Calculated properties

WMo7 (R-3m)
functional: r²SCAN
V$_{zz}$(W): -1.85 ×10²¹ V/m²
W quadrupolar asymmetry parameter η$_{Q}$: 0.00

Sr$_{3}$NiGa$_{10}$ (Pmmm)
functional: r²SCAN
V$_{zz}$(Ni): -1.73 ×10²¹ V/m²
Ni quadrupolar asymmetry parameter η$_{Q}$: 0.04
abs(C$_{Q}$) for Ni: 6.76 MHz
maximum nickel nuclear quadrupole resonance (NQR) frequency: 3.38 MHz

RbLaSe2 (P63/mmc)
functional: r²SCAN+rVV10
V$_{zz}$(Rb): -4.32 ×10²¹ V/m²
Rb quadrupolar asymmetry parameter η$_{Q}$: 0.00
abs(C$_{Q}$) for Rb: 14.0 MHz
maximum rubidium nuclear quadrupole resonance (NQR) frequency: 6.98 MHz
V$_{zz}$(La): 4.19 ×10²¹ V/m²
La quadrupolar asymmetry parameter η$_{Q}$: 0.00

CuAuAl$_{2}$Te$_{4}$ (I$\bar{4}$)
functional: r²SCAN+rVV10
V$_{zz}$(Cu): 0.80 ×10²¹ V/m²
Cu quadrupolar asymmetry parameter η$_{Q}$: 0.00
abs(C$_{Q}$) for Cu: 4.26 MHz
maximum copper nuclear quadrupole resonance (NQR) frequency: 2.13 MHz
V$_{zz}$(Te): -15.4 ×10²¹ V/m²
Te quadrupolar asymmetry parameter η$_{Q}$: 0.79

Ti$_{4}$BC$_{2}$ (Cmcm)
functional: r²SCAN
V$_{zz}$(B): 0.27 ×10²¹ V/m²
B quadrupolar asymmetry parameter η$_{Q}$: 0.79
abs(C$_{Q}$) for B: 0.263 MHz
maximum boron nuclear quadrupole resonance (NQR) frequency: 0.144 MHz
V$_{zz}$(C): -0.23 ×10²¹ V/m²
C quadrupolar asymmetry parameter η$_{Q}$: 0.79

K$_{2}$AgSb (Cmcm)
functional: r²SCAN+rVV10
V$_{zz}$(Sb): -9.28 ×10²¹ V/m²
Sb quadrupolar asymmetry parameter η$_{Q}$: 0.77
abs(C$_{Q}$) for Sb: 122 MHz
maximum antimony nuclear quadrupole resonance (NQR) frequency: 33.5 MHz

K$_{10}$Po$_{4}$Se (I4/m)
functional: r²SCAN+rVV10
V$_{zz}$(Po): -2.61 ×10²¹ V/m²
Po quadrupolar asymmetry parameter η$_{Q}$: 0.96
V$_{zz}$(Se): -0.012 ×10²¹ V/m²
Se quadrupolar asymmetry parameter η$_{Q}$: 0.00

ScNiAl4 (Cmcm)
functional: r²SCAN
V$_{zz}$(Sc): 2.57 ×10²¹ V/m²
Sc quadrupolar asymmetry parameter η$_{Q}$: 0.35
abs(C$_{Q}$) for Sc: 13.7 MHz
maximum scandium nuclear quadrupole resonance (NQR) frequency: 2.90 MHz
V$_{zz}$(Ni): 2.14 ×10²¹ V/m²
Ni quadrupolar asymmetry parameter η$_{Q}$: 0.92